Calculated properties

LiCu3S2 in Ibam
functional: r2SCAN shifted to the HSE06 gap
refractive index at long wavelengths: 2.43
electronic permittivity: 5.90
refractive index at 589 nm: 2.64
birefringence at long wavelengths: 0.159
birefringence at 589 nm: 0.232
onset of direct absorption at 1 per μm: 2.38 eV

Na2BaBr4 in Cmcm, orthorhombic
functional: r2SCAN+rVV10 shifted to the HSE06 gap
refractive index at long wavelengths: 1.76
electronic permittivity: 3.08
refractive index at 589 nm: 1.79
birefringence at long wavelengths: 0.027
birefringence at 589 nm: 0.029
Abbe number: 35

SrMn2(P2O7)2 in P-1
functional: r2SCAN+U shifted to the HSE06 gap
refractive index at long wavelengths: 1.72
electronic permittivity: 2.96
refractive index at 589 nm: 1.75
birefringence at long wavelengths: 0.114
birefringence at 589 nm: 0.139
Abbe number: 28

Na3BiMg2O6 in C2/m, monoclinic
functional: r2SCAN shifted to the HSE06 gap
refractive index at long wavelengths: 1.84
electronic permittivity: 3.39
refractive index at 589 nm: 1.89
birefringence at long wavelengths: 0.086
birefringence at 589 nm: 0.099
Abbe number: 21

SrTaSbO6 in P-31c, trigonal
functional: r2SCAN shifted to the HSE06 gap
refractive index at long wavelengths: 1.87
electronic permittivity: 3.51
refractive index at 589 nm: 1.91
birefringence at long wavelengths: 0.100
birefringence at 589 nm: 0.109
Abbe number: 38

LiRaVF6 in C2, monoclinic
functional: r2SCAN+U shifted to the HSE06 gap
refractive index at long wavelengths: 1.48
electronic permittivity: 2.19
refractive index at 589 nm: 1.49
birefringence at long wavelengths: 0.015
birefringence at 589 nm: 0.016
Abbe number: 79

lanthanum rhodium oxide in Cmcm, orthorhombic
functional: r2SCAN shifted to the HSE06 gap
refractive index at long wavelengths: 2.52
electronic permittivity: 6.33
refractive index at 589 nm: 2.66
birefringence at long wavelengths: 0.194
birefringence at 589 nm: 0.239
onset of direct absorption at 1 per μm: 2.70 eV

K3Ce2NpSe6 in C2/m, monoclinic
functional: r2SCAN+rVV10 shifted to the HSE06 gap
refractive index at long wavelengths: 2.21
electronic permittivity: 4.89
refractive index at 589 nm: 2.36
birefringence at long wavelengths: 0.192
birefringence at 589 nm: 0.293
onset of direct absorption at 1 per μm: 2.35 eV

Zn2SnS4 in P-42m, tetragonal
functional: r2SCAN shifted to the HSE06 gap
refractive index at long wavelengths: 2.38
electronic permittivity: 5.65
refractive index at 589 nm: 2.54
birefringence at long wavelengths: 0.034
birefringence at 589 nm: 0.036
onset of direct absorption at 1 per μm: 2.40 eV

C17H14N2O in P-1, triclinic
functional: r2SCAN+rVV10 shifted to the HSE06 gap
refractive index at long wavelengths: 1.82
electronic permittivity: 3.32
refractive index at 589 nm: 1.89
birefringence at long wavelengths: 0.434
birefringence at 589 nm: 0.503
Abbe number: 17

rubidium astatide in Fm-3m, cubic
functional: r2SCAN+rVV10 shifted to the HSE06 gap
refractive index at long wavelengths: 1.78
electronic permittivity: 3.17
refractive index at 589 nm: 1.83
Abbe number: 20
onset of direct absorption at 1 per μm: 3.97 eV
theoretical onset above band gap: 0.01 eV

lithium tetrafluoroaurate in C2/c, monoclinic
functional: r2SCAN shifted to the HSE06 gap
refractive index at long wavelengths: 1.65
electronic permittivity: 2.71
refractive index at 589 nm: 1.67
birefringence at long wavelengths: 0.160
birefringence at 589 nm: 0.173
Abbe number: 42